[VASP (PBE, initial state)] F–Si(O)–O–Si–CH3 surface dimer (ε = +1%): O 1s shift = -0.32 eV, Si 2p shift of the left atom = 1.06 eV, Si 2p shift of the right atom = 0.35 eV